DFT-r2SCAN gives Cu6InGe (Pmm2) a unit-cell volume of 104.9 Å³, a number of atoms in the cell of 8 and a volume per atom of 13.11 Å³.
DFT-PBEsol predicts that AsGaIn3P3 (Pm) has a unit cell volume of 197.0 Å³ and a number of formula units Z of 1.
r2SCAN+U gives Rb3K2Mn3F12 (P2) a volume of the conventional unit cell of 322.8 Å³ and a number of atoms in the cell of 20.
PET-OMat-S (machine-learned potential) predicts that LiSn3Ti6Zn2 (C2/m) has a cell volume (24 atoms) of 416.9 Å³.
DFT-r2SCAN predicts that zinc-blende BeS has a unit cell volume (8 atoms) of 115.4 Å³.
DFT-HSE06 gives ScTe2Tl (R-3m) a unit cell volume (hexagonal axes) of 382.1 Å³ and a number of formula units Z of 3.
DFT-r2SCAN predicts that FeCo4Ni8 (C2/m) has a volume of the conventional unit cell (Z = 2) of 277.1 Å³ and a volume per atom of 10.66 Å³.
MACE-MPA-0 (machine-learned potential) gives OSc6Sn2 (Fm-3m) a volume of the conventional unit cell (36 atoms) of 735.2 Å³ and a volume per atom of 20.42 Å³.
BEEF-vdW predicts that 1T-PtSe2 (P-3m1) (remark: doubtful: it relaxed to a cell whose proportions differ from the given one's by over 8%) has a cell volume V of 71.56 Å³ and a number of atoms in the cell of 3.
DFT-r2SCAN gives F2MgO5PTa (Cmce) a unit cell volume (80 atoms) of 1006 Å³.
DFT-PBEsol predicts that Nb4N5 (I4/m) has a unit cell volume of 198.3 Å³ and a number of atoms in the cell of 18.
DFT-r2SCAN gives B2GdOs (Pnma) a cell volume V of 202.1 Å³ and a number of atoms in the cell of 16.